Calculated properties

Compound  Functional  Energy change from the start [eV]
Si: the Si(001) surface with 2 O and 4 H added, and 2 Si removed, structure ef62c2  Ours   (PBEsol)  -5.37